Calculated properties

Calculations on BaGdF5 (barium gadolinium fluoride) in C2/c with r2SCAN yield an average Bader volume per Ba atom of 23.2 Å3, an average Bader volume per Gd atom of 13.6 Å3 and an average Bader volume per F atom of 14.2 Å3.